{"compound": "CrGe", "space_group": "Amm2", "method": "r2SCAN meta-GGA", "unit-cell volume [Å³]": 194.4, "number of formula units Z": 6}
{"compound": "Mg2LaPt", "space_group": "Cmcm", "method": "DFT (PBEsol)", "unit cell volume (Z = 4) [Å³]": 365.1}
{"compound": "L1₁-ordered PtCu", "method": "DFT-LDA", "unit cell volume (hexagonal axes, Z = 3) [Å³]": 78.11}
{"compound": "RuRh2Pt", "space_group": "I-4m2, no. 119", "method": "SevenNet-0 (machine-learned potential)", "cell volume (Z = 2) [Å³]": 116.1}
{"compound": "Si2Ge3C", "space_group": "Imm2, no. 44", "method": "MS-B86bl", "unit cell volume [Å³]": 215.8, "number of atoms in the cell": 12}
{"compound": "Pb5Nb3O12F", "space_group": "P63/m, no. 176", "method": "r2SCAN meta-GGA", "cell volume V (Z = 2) [Å³]": 727.9}
{"compound": "AgCu3O2", "space_group": "R-3m, no. 166", "method": "MACE-MPA-0 (machine-learned potential)", "volume of the unit cell (hexagonal axes) [Å³]": 261.7, "number of formula units Z": 3}
{"compound": "VTa2", "space_group": "P-3m1, no. 164", "method": "LAK", "volume of the conventional unit cell (3 atoms) [Å³]": 52.36}
{"compound": "MgRu", "space_group": "P4/mmm, no. 123", "method": "r2SCAN meta-GGA", "unit cell volume [Å³]": 31.40, "number of formula units Z": 1, "volume per atom [Å³]": 15.70}
{"compound": "HfZrAg2", "space_group": "P4mm, no. 99", "method": "MACE-MPA-0 (machine-learned potential)", "remark": "doubtful: it relaxed to a cell whose proportions differ from the given one's by over 8%", "conventional cell volume (4 atoms) [Å³]": 79.21}
{"compound": "RaAsS3", "space_group": "C2/m, no. 12", "method": "r2SCAN+rVV10", "volume of the conventional unit cell (20 atoms) [Å³]": 559.4, "volume per atom [Å³]": 27.97}
{"compound": "Ga6AlAs6Sb", "space_group": "R3m, no. 160", "method": "r2SCAN meta-GGA", "volume of the conventional unit cell (hexagonal axes, Z = 3) [Å³]": 991.6}
{"compound": "NiHf2Te4", "space_group": "Pm", "method": "r2SCAN+rVV10", "unit-cell volume (Z = 1) [Å³]": 195.7, "volume per atom [Å³]": 27.95}
{"compound": "BaPb2SrO4", "space_group": "Cmmm, no. 65", "method": "DFT (PBEsol)", "unit cell volume [Å³]": 287.1, "number of atoms in the cell": 16, "volume per atom [Å³]": 17.95}
{"compound": "KNa2CuAg2As2", "space_group": "C2/m, no. 12", "method": "r2SCAN meta-GGA", "unit cell volume [Å³]": 365.4, "number of atoms in the cell": 16}
{"compound": "Zn4SeTe3", "space_group": "P-4m2, no. 115", "method": "DFT-LDA", "unit cell volume [Å³]": 207.2, "number of formula units Z": 1, "volume per atom [Å³]": 25.90}
{"compound": "Ge", "space_group": "Pm-3n", "method": "OFR2", "volume of the unit cell (8 atoms) [Å³]": 150.6}
{"compound": "MgCd2SSe2", "space_group": "Cmc21, no. 36", "method": "vdW-DF2", "unit cell volume [Å³]": 705.2, "number of formula units Z": 4}
{"compound": "Ti2Pd8Au", "space_group": "C2/m, no. 12", "method": "r2SCAN meta-GGA", "volume of the conventional unit cell [Å³]": 335.5, "number of atoms in the cell": 22}
{"compound": "Al2Ga2PAs3", "space_group": "F-43m, no. 216", "method": "PET-OMAD-S (machine-learned potential)", "unit cell volume (64 atoms) [Å³]": 1418}
{"compound": "GeO2", "space_group": "I41/amd, no. 141", "method": "rigid-ion Morse (force field)", "unit cell volume [Å³]": 122.3, "number of formula units Z": 4}
{"compound": "Y8Pt", "space_group": "P-62m, no. 189", "method": "r2SCAN meta-GGA", "cell volume [Å³]": 274.1, "number of atoms in the cell": 9, "volume per atom [Å³]": 30.45}
{"compound": "SnSi2O6", "space_group": "C222, no. 21", "method": "rigid-ion Morse (force field)", "conventional cell volume [Å³]": 302.6, "number of formula units Z": 2, "volume per atom [Å³]": 16.81}
{"compound": "MgLa2Al", "space_group": "Fm-3m, no. 225", "method": "r2SCAN meta-GGA", "unit cell volume (16 atoms) [Å³]": 468.1, "volume per atom [Å³]": 29.26}